First-principles data

| compound | symmetry | theory | remark | magnetic moment [μB/formula unit] |
|---|---|---|---|---|
| Ti$_{2}$FePd$_{9}$ | P4/mmm | optPBE-vdW | other calculations of this phase find no net moment | 4.30 |
| K11Co13O24 | P1 | r2SCAN+U | - | 2.00 |
| NdIrSi | P213 | GGA-PBE | 4f moments left out | 0.00 |
| CdBe$_{2}$O$_{3}$ | P4$_{2}$/mnm | r²SCAN | - | 0.00 |
| LiBa$_{2}$Ag$_{3}$Bi$_{4}$ | P4mm | r²SCAN | - | 0.00 |
| CsBi$_{2}$F$_{7}$ | C2/c | r²SCAN | - | 0.00 |
| Ca$_{3}$Fe$_{2}$O$_{4}$Cl$_{2}$ | I4/mmm | GGA-PBEsol | another spin order may be lower | 6.17 |
| Be$_{9}$BO$_{9}$N | Cm | r²SCAN | - | 0.00 |
| Rb2CaSnO4 | I-4 | HSE | - | 0.00 |
| ZnGa$_{2}$SiP$_{4}$ | I$\bar{4}$2m | r2SCAN+rVV10 | - | 0.00 |
| Cu$_{2}$MnHfS$_{4}$ | I$\bar{4}$2m | HSE | - | 0.00 |
| 1T-VSe2 | P-3m1 | AM05 | it relaxed far from the starting structure | 0.38 |
| TiOS | P4/nmm | r2SCAN+rVV10 | - | 0.00 |
| Mg$_{7}$Sc$_{16}$CrO$_{32}$ | P$\bar{4}$3m | r²SCAN | the magnetic order is undecided | 4.00 |
| NiRhZn2 | Fm-3m | r²SCAN | - | 0.00 |
| SnSb$_{4}$Te | P2/m | r2SCAN+rVV10 | - | 0.00 |
| Sr$_{2}$NiOsO$_{6}$ | P4/mmm | GGA-PBE | another spin order may be lower | 3.48 |
| Mg$_{2}$ZnP$_{2}$ | P3m1 | HSE | - | 0.00 |
| CoAu$_{2}$Zn$_{5}$ | I4/mmm | r²SCAN | - | 0.00 |
| KFeO6Cl | P312 | r²SCAN | another spin order may be lower | 2.00 |
| Sc$_{3}$MnPd$_{12}$ | P4/mmm | r²SCAN | - | 4.56 |
| KBe$_{2}$(BO$_{3}$)F$_{2}$ | R32 | r²SCAN | - | 0.00 |
| Rb$_{2}$LiCuGa$_{2}$Al$_{2}$S$_{8}$ | C2/c | r2SCANh | - | 0.00 |
| Ba$_{2}$Pt$_{9}$Ag$_{2}$Zn$_{6}$ | R$\bar{3}$m | r²SCAN | - | 0.00 |
| CoSi$_{2}$ | P4/mmm | GGA-PBEsol | doubtful | 0.10 |
| TiTaCd$_{2}$ | P4/mmm | r2SCAN+rVV10 | another spin order may be lower | 1.13 |
| SrLaNiO$_{4}$ | Cmmm | r2SCAN+U | the magnetic order is undecided | 1.00 |
| BaRhTeO$_{6}$ | P312 | r²SCAN | other calculations of this phase find no net moment | 1.00 |
| Zr$_{4}$SeS | P4mm | r²SCAN | the magnetic order is undecided | 0.00 |
| CaH$_{3}$IO$_{6}$ | R3 | r2SCAN+rVV10 | - | 0.00 |
| YPt$_{2}$B | P6$_{2}$22 | r²SCAN | - | 0.00 |
| In3Al5As8 | Pm | HSE | - | 0.00 |